Computed values

With r²SCAN+D4, we obtain for BPO4NH3 [P1] a net magnetic moment of 0.00 μB per formula unit.